First-principles data

r²SCAN run on crystalline NiW/a-Al2O3, with 7 interfacial O atoms per nm² (remark: a learned potential made the glass) finished: workfunction of the detached gate metal = 5.127 eV, unrelaxed W_sep = 1.791 J m⁻²
r²SCAN+rVV10 run on face-centered cubic Au(111)/trigonal MgCl2(0001) stack (remark: this method failed a lab check: work of separation) finished: W_sep = 0.320 J m⁻²
r²SCAN + SOC run on orthorhombic Mn3Pt [Pmmn, No. 59] finished: magnetocrystalline anisotropy constant = 1.84 MJ/m³, magnetocrystalline anisotropy (MCA) = 0.22 meV per magnetic atom
r²SCAN run on hexagonal Ca6RhAu2 [P-62m, No. 189] finished: density of states at the Fermi energy including spin-orbit interaction = 0.37 per eV per atom
r²SCAN+rVV10 run on orthorhombic YSeI [Pmmn, No. 59] finished: electron occupation of the 4d subshell per yttrium atom = 1.8, electron occupation of the 4p subshell per selenium atom = 4.7, centre of gravity of the occupied Se 4p states with respect to the top of the valence band = -1.72 eV, electron occupation of the 5p subshell per iodine atom = 5.3, centre of gravity of the occupied I 5p states with respect to the top of the valence band = -1.47 eV
TM run on monoclinic ordered AlAs0.5Sb0.5 [Cm, No. 8], antimony-site tin (site 1 of 3), 1 in every 8 substituted (remark: doubtful: it includes the strain energy of another functional's geometry) finished: ΔE_sub = 0.42 eV
PBEsol run on rhombohedral Li2CaPbBr6 [R3, No. 146] finished: lowest optical phonon frequency at Γ (imaginary shown as negative) = 50.19 cm^-1, average ε∞ = 4.030, polarization-averaged long-wavelength refractive index = 2.007, birefringence (ne − no) = -0.028
r²SCAN run on tetragonal RaZnAm2O5 [I4/mcm, No. 140] finished: magnitude of the spin contribution to the americium magnetic moment in the presence of SOC = 5.19 μB, total spin moment (SOC included) = 11.66 μB per formula unit
r²SCAN+rVV10 run on tetragonal RbGdSe4 [P4/nbm, No. 125] finished: ΔEf = -1.36 eV/atom
r²SCAN run on BaSrPd2 [Amm2] finished: average volume per atom = 28.9 Å³ per atom
r²SCAN run on orthorhombic BaLu2O4 (101) surface [Pnma, No. 62], Lu termination above BaO, from the bulk band edges finished: surface electron affinity = 0.49 eV
r²SCAN+rVV10 run on rocksalt PbPo (111) surface, a half-occupied layer of Pb termination above Po finished: direction-averaged surface stress (tensile positive) = 0.4 N/m
HSE06 run on rhombohedral TlTbTe2 [R-3m, No. 166] finished: undoped electrical conductivity over relaxation time at 600 K = 0.00088 ×10¹⁸ per Ω m s, undoped electrical conductivity over relaxation time at 900 K = 0.031 ×10¹⁸ per Ω m s
r²SCAN+U run on Ba4Y2Cu5PdO14 [Pmmm] finished: average volume per atom = 13.5 Å³ per atom
HSE06 + SOC run on rhombohedral K3(B12H12)Br [R-3m, No. 166], holes in the valence band finished: absolute Seebeck coefficient S(T = 900 K) at doping level N = 1e+18 cm⁻³ = 796 uV/K, absolute Seebeck coefficient S(T = 900 K) at doping level N = 1e+19 cm⁻³ = 598 uV/K, absolute Seebeck coefficient S(T = 900 K) at doping level N = 1e+20 cm⁻³ = 399 uV/K, absolute Seebeck coefficient S(T = 900 K) at doping level N = 1e+21 cm⁻³ = 198 uV/K
r²SCAN+U+rVV10 run on FeNbO2F4 [C2/c] finished: ΔEf = -2.88 eV/atom